BaIn2Te4 in No. 97 | PBEsol | volume per atom: 36.1 Å³/atom
Au5Zn3 in No. 123 | PBEsol | volume per atom: 15.9 Å³/atom